Simulation summary

r2SCAN meta-GGA run on nickel silicide (Ni7Si) [No. 225], Ni 2p core level, reference: NiAl, in space group 221 finished: core-electron binding energy (CEBE) measured from the Fermi level = 852.33 eV, core-level binding energy shift = -0.47 eV, initial-state contribution to the binding energy shift = 0.07 eV, core-level shift due to final-state effects = -0.54 eV
HSE06 hybrid DFT run on scandium aluminum nitride (Sc2AlN3) [No. 139], at 3 GPa finished: wavenumber of the lowest-lying optical phonon at the Brillouin zone centre (negative if imaginary) = 101.5 1/cm